First-principles data

| compound | symmetry | functional | remark | result |
|---|---|---|---|---|
| Rb2AuCl | #63 | PET-OMAD-S (machine-learned potential) | without LO-TO splitting | highest zone-center phonon 142 cm⁻¹ |
| HfNbN | #129 | r²SCAN | - | field gradient Vzz (Hf) -20.0 ×10²¹ V/m²; field gradient's asymmetry (Hf) 0.00; quadrupole coupling size (Hf) 1629 MHz; highest NQR line (Hf) 349 MHz; field gradient Vzz (Nb) 0.54 ×10²¹ V/m²; field gradient's asymmetry (Nb) 0.00 |
| Sr2GaGe | Amm2 | r²SCAN | - | interband ε2 (3 eV) 12; interband ε2 (5 eV) 5.2 |
| CaSnO2S | #99 | r²SCAN | - | largest shear thickness coupling k2 2.7 %; largest clamped film e31f 0.26 C/m²; largest harvesting figure 0.71 GPa |
| Li4GeO4 | Cmcm | r²SCAN | - | electronic permittivity 2.80; ionic permittivity 4.01; refractive index 1.67; birefringence 0.036; reflectance below the gap 0.064; electronic polarisability 7.66 Å³ per formula unit |
| ScIrIn2 | Cmcm | r²SCAN | - | resistivity times mean free path along worst axis 18.2 ×10⁻¹⁶ Ω m² |
| CaPdAl9 | #194 | r²SCAN | - | interband ε2 (0.5 eV) 71; interband ε2 (0.75 eV) 74; interband ε2 (1 eV) 62; interband ε2 (1.25 eV) 60; interband ε2 (1.5 eV) 45; interband ε2 (2 eV) 33 |
| LiAlMo2O8 | #2 | r²SCAN | - | hydrostatic bulk modulus 60.5 GPa |